Simulation summary

Q: What does r²SCAN give for Cu3Au3Ga (P63/m)?
A: The distance to the convex hull is 31 meV per atom, the E_coh is 3.61 eV per atom, the DOS at EF is 0.26 per eV per atom, the unrenormalised electronic heat capacity coefficient is 4.27 mJ/(mol K²), the ρ_calc is 13.72 g/cm^3 and the ΔHf (incl. SOC) is -0.076 eV per atom.

Task: estimate the PBEsol+DMFT result for TiVFeCo (#216) (+0.8% biaxial strain parallel to (001)).
Answer: Sommerfeld coefficient 33.440 mJ/(mol K²)

Q: What does r²SCAN+rVV10 give for C6H4CdN4S2 (P21/m)?
A: The entropy of lattice vibrations at 50 K is 42 J/(mol K), the entropy of lattice vibrations at 100 K is 109 J/(mol K), the entropy of lattice vibrations at 200 K is 211 J/(mol K), the entropy of lattice vibrations at 298 K is 289 J/(mol K), the entropy of lattice vibrations at 600 K is 471 J/(mol K) and the entropy of lattice vibrations at 1000 K is 639 J/(mol K).

Task: estimate the PBEsol+DMFT result for Fe2CrCSn (#123).
Answer: Sommerfeld coefficient 101.95 mJ/(mol K²)

Task: estimate the r²SCAN result for ZrTiCSe (P63mc).
Answer: distance to the convex hull 28 meV per atom, E_coh 6.41 eV per atom, DOS at EF 0.23 per eV per atom, unrenormalised electronic heat capacity coefficient 2.16 mJ/(mol K²) and ρ_calc 6.38 g/cm^3

Task: estimate the r²SCAN+rVV10 result for Cs2RbAs (#194).
Answer: entropy of lattice vibrations at 50 K 69.2 J/(mol K), entropy of lattice vibrations at 100 K 128.8 J/(mol K), entropy of lattice vibrations at 200 K 195.2 J/(mol K), entropy of lattice vibrations at 298 K 234.4 J/(mol K), entropy of lattice vibrations at 600 K 303.6 J/(mol K) and entropy of lattice vibrations at 1000 K 354.8 J/(mol K)

Task: estimate the r²SCAN result for V2RhIr9 (#123).
Answer: distance to the convex hull 25 meV per atom, E_coh 6.93 eV per atom, DOS at EF 0.79 per eV per atom, unrenormalised electronic heat capacity coefficient 22.2 mJ/(mol K²), ρ_calc 19.24 g/cm^3 and ΔHf (incl. SOC) -0.356 eV per atom

Q: What does r²SCAN give for Gd3NCl6 (P-1)?
A: The entropy of lattice vibrations at 50 K is 48 J/(mol K), the entropy of lattice vibrations at 100 K is 131 J/(mol K), the entropy of lattice vibrations at 200 K is 261 J/(mol K), the entropy of lattice vibrations at 298 K is 349 J/(mol K), the entropy of lattice vibrations at 600 K is 515 J/(mol K) and the entropy of lattice vibrations at 1000 K is 641 J/(mol K).

Q: What does PBEsol+DMFT give for TmNi2P2 (#139)?
A: The Sommerfeld coefficient is 3.565 mJ/(mol K²).

Task: estimate the PET-MAD, harmonic, at constant volume, on a structure that the potential relaxed and DFT didn't result for InWO3 (P-1).
Answer: constant-volume heat capacity CV at 298 K (MLIP, harmonic approximation) 98.0 J/(mol K)

Task: estimate the PBEsol+DMFT result for Hf3Co (#223).
Answer: Sommerfeld coefficient 14.128 mJ/(mol K²)

Q: What does PBEsol+DMFT give for Mo2Ni3Au3 (Pmmn)?
A: The Sommerfeld coefficient is 42.192 mJ/(mol K²).

Q: What does r²SCAN give for SrRuO4 (#88)?
A: The Cv(50 K) is 30.6 J/(mol K), the Cv(100 K) is 67.2 J/(mol K), the Cv(200 K) is 101.4 J/(mol K), the Cv(298 K) is 118.2 J/(mol K), the Cv(600 K) is 138.6 J/(mol K) and the Cv(1000 K) is 145.2 J/(mol K).

Task: estimate the r²SCAN+rVV10 result for ordered Hg0.25Cd0.75S (#31).
Answer: entropy of lattice vibrations at 50 K 16.2 J/(mol K), entropy of lattice vibrations at 100 K 33.0 J/(mol K), entropy of lattice vibrations at 200 K 59.0 J/(mol K), entropy of lattice vibrations at 298 K 76.8 J/(mol K), entropy of lattice vibrations at 600 K 110.4 J/(mol K) and entropy of lattice vibrations at 1000 K 135.6 J/(mol K)

Task: estimate the r²SCAN result for Sc2PdAl (#123).
Answer: distance to the convex hull 19 meV per atom, E_coh 4.63 eV per atom, DOS at EF 0.40 per eV per atom, unrenormalised electronic heat capacity coefficient 3.80 mJ/(mol K²) and ρ_calc 4.99 g/cm^3

Task: estimate the r²SCAN result for aluminum trifluoride (AlF3) (#204).
Answer: Cv(50 K) 6.4 J/(mol K), Cv(100 K) 25.6 J/(mol K), Cv(200 K) 56.8 J/(mol K), Cv(298 K) 74.0 J/(mol K), Cv(600 K) 91.6 J/(mol K) and Cv(1000 K) 96.8 J/(mol K)
Measurements on AlF3 (R-3c) find a heat capacity of 75.122 J/(mol K) (298.15 K).

Task: estimate the r²SCAN result for MnFe5Al6 (#65).
Answer: distance to the convex hull 0.0 meV per atom, E_coh 4.28 eV per atom, DOS at EF 0.35 per eV per atom, unrenormalised electronic heat capacity coefficient 9.8 mJ/(mol K²) and ρ_calc 5.30 g/cm^3

Task: estimate the PET-OMAD-S (machine-learned potential) result for In4PAs2Sb (#115).
Answer: lowest optical phonon frequency at Γ (imaginary shown as negative) 39.00 1/cm, average linear thermal expansion coefficient at 300 K 5.073 ppm/K, Gruneisen gamma at 300 K 0.588, Cp(300 K) 189.76 J/(mol K) and S(298.15 K) 312.32 J/(mol K)

Task: estimate the r²SCAN result for Fe4ZnGaC2 (#187).
Answer: distance to the convex hull 191 meV per atom, E_coh 4.65 eV per atom, DOS at EF 0.16 per eV per atom, unrenormalised electronic heat capacity coefficient 3.04 mJ/(mol K²) and ρ_calc 7.56 g/cm^3

Q: What does r²SCAN+rVV10 give for NiGaTe (#166)?
A: The distance to the convex hull is 35 meV per atom, the E_coh is 3.81 eV per atom, the DOS at EF is 0.36 per eV per atom, the unrenormalised electronic heat capacity coefficient is 2.58 mJ/(mol K²), the ρ_calc is 7.39 g/cm^3 and the ΔHf (incl. SOC) is -0.325 eV per atom.

Q: What does r²SCAN give for SrMn2P4 (#139)?
A: The distance to the convex hull is 154 meV per atom, the E_coh is 3.72 eV per atom, the DOS at EF is 0.33 per eV per atom, the unrenormalised electronic heat capacity coefficient is 5.46 mJ/(mol K²) and the ρ_calc is 4.24 g/cm^3.

Q: What does PET-OMAD-S (machine-learned potential) give for Sr3NBi (Pm-3m)?
A: The average linear thermal expansion coefficient at 300 K is 17.37 ppm/K, the Gruneisen gamma at 300 K is 1.724, the Cp(300 K) is 121.25 J/(mol K) and the S(298.15 K) is 203.90 J/(mol K).

Task: estimate the PBEsol+DMFT result for Fe4C3O (#166).
Answer: Sommerfeld coefficient 72.912 mJ/(mol K²)

Q: What does PBEsol+DMFT give for V2AlO6 (C2/m) (on the lattice of V2InO6)?
A: The Sommerfeld coefficient is 36.900 mJ/(mol K²).

Q: What does r²SCAN+rVV10 give for Ba8RhAg2 (#12)?
A: The distance to the convex hull is 43 meV per atom, the E_coh is 2.86 eV per atom, the DOS at EF is 0.70 per eV per atom, the unrenormalised electronic heat capacity coefficient is 18.0 mJ/(mol K²) and the ρ_calc is 4.32 g/cm^3.

Q: What does PBEsol+DMFT give for a film with its surfaces parallel to the (001) planes of NiAu (thickness ≈ 14 Å, Cu substituted for the outermost Au)?
A: The Sommerfeld coefficient is 15.454 mJ/(mol K²).

Q: What does r²SCAN give for Y3Ga2 (#127)?
A: The distance to the convex hull is 30 meV per atom, the E_coh is 4.23 eV per atom, the DOS at EF is 0.77 per eV per atom, the unrenormalised electronic heat capacity coefficient is 9.05 mJ/(mol K²) and the ρ_calc is 5.31 g/cm^3.

Q: What does r²SCAN give for ScFeC2 (#129)?
A: The Cv(50 K) is 5.6 J/(mol K), the Cv(100 K) is 25.6 J/(mol K), the Cv(200 K) is 58.4 J/(mol K), the Cv(298 K) is 74.0 J/(mol K), the Cv(600 K) is 90.4 J/(mol K) and the Cv(1000 K) is 96.0 J/(mol K).

Q: What does GGA-PBEsol give for In2Al2AsSb3 (#115)?
A: The lowest optical phonon frequency at Γ (imaginary shown as negative) is 30.13 1/cm, the average linear thermal expansion coefficient at 300 K is 4.527 ppm/K, the Gruneisen gamma at 300 K is 0.537, the Cp(300 K) is 188.00 J/(mol K) and the S(298.15 K) is 302.00 J/(mol K).

Q: What does r²SCAN+rVV10 give for EuPb2P2 (#166)?
A: The distance to the convex hull is 0.0 meV per atom, the E_coh is 3.80 eV per atom, the DOS at EF is 0.08 per eV per atom, the unrenormalised electronic heat capacity coefficient is 1.00 mJ/(mol K²), the ρ_calc is 7.60 g/cm^3 and the ΔHf (incl. SOC) is -0.622 eV per atom.

Q: What does r²SCAN give for glassy Zr50N40Ta10 (remark: a learned potential made the glass; some cells are partly ordered)?
A: The electronic density of states at the Fermi energy is 0.43 per eV per atom and the bare electronic specific heat coefficient is 1.2 ×10⁻⁴ k_B/K per atom.

Q: What does r²SCAN give for Ti6ON5 (#12)?
A: The distance to the convex hull is 3 meV per atom, the E_coh is 6.66 eV per atom, the DOS at EF is 0.49 per eV per atom, the unrenormalised electronic heat capacity coefficient is 13.9 mJ/(mol K²) and the ρ_calc is 5.41 g/cm^3.